Computed values

HSE06 run on InRbSe (space group Cmcm), -1% uniaxial strain along [010] finished: mean atomic volume = 33.8 A^3/atom